Computed values

Calculations on monoclinic AgMoO3F (P2_1/m, No. 11) with r2SCAN yield a mean force-constant self-term for Ag of 63 N/m, a mean force-constant self-term for Mo of 744 N/m, a mean force-constant self-term for O of 249 N/m and a mean force-constant self-term for F of 98 N/m.
With r2SCAN, we obtain for V9InSn2 (P-3c1) a volumetric mass density of 7.04 g/cc, a formation energy with respect to competing phases of 16 meV/atom, a cohesive energy Ec of 4.34 eV per atom and a DOS at EF of 0.61 per eV per atom.